Computed values

r²SCAN+rVV10 run on ScGe2SbS5 (P3m1), 2D sheet, 1-layer finished: energy of cleavage = 0.36 J m⁻²
LDA run on BN (boron nitride) (Fmm2), 2D sheet, 2L (remark: doubtful: it includes the strain energy of another functional's geometry) finished: energy of cleavage = 0.15 J m⁻²
PBE+D3(BJ) run on PbSnO2 (P4/nmm), 2D sheet, 2L finished: energy of cleavage = 0.41 J m⁻²
r²SCAN+rVV10 run on 2H-WTe2 (P63/mmc), sheet, 2 layers finished: energy of cleavage = 0.38 J m⁻²
LDA run on γ-indium monoselenide (R3m), 2D sheet, 2L finished: energy of cleavage = 0.17 J m⁻²
PET-OMAD-S+D3(BJ) (machine-learned potential) run on As2Se3 (R-3m), sheet, 1 layer finished: energy of cleavage = 0.70 J m⁻²
optB88-vdW run on AlCl3 (aluminum chloride) (C2/m), 2D sheet, 2L finished: energy of cleavage = 0.30 J m⁻²
MACE-MPA-0+D3(BJ) (machine-learned potential) run on CdBiO2Cl (P21/m), sheet, 1 layer finished: energy of cleavage = 0.90 J m⁻²